| formula | symmetry | case | method | result |
|---|---|---|---|---|
| LaMg2Al9(10-11) surface | No. 166 | terminated by a half layer of La over Al | r2SCAN | outer atoms move out from slab middle (La) -0.24 Å |
| PtAu | No. 65 | - | r2SCAN | states at the Fermi level 0.53 per eV per atom |